Compound & Space group & Case & Functional & Result \\
\hline
SrMg2CrN4(110) surface & #31 & 8.8 Å thin film & HISS & calculated band gap E_g 2.67 eV \\
La4PtSe3 & #65 & - & r2SCAN+rVV10 & density of states at the Fermi level with spin-orbit coupling 0.62 per eV per atom \\
C26H18Cl2N2Pd & #2 & - & r2SCAN+rVV10 & E_f -0.04 eV atom⁻¹ \\
PtPdNi2SiGe3 & #6 & -2.4% uniaxial deformation along [001] & r²SCAN & unit-cell edge length a 5.540 angstrom; lattice parameter b 3.551 angstrom; lattice parameter c 5.840 angstrom; crystallographic density D_x 9.611 g/cc; mean nearest-neighbour distance 2.363 angstrom; minimum first-shell distance around Ge 2.317 angstrom \\